When ZnCdGa4O8 (space group C2/m) is calculated with hybrid DFT (HSE06), the unit cell volume is 303.1 Å³, the number of formula units Z is 2 and the volume per atom is 10.82 Å³.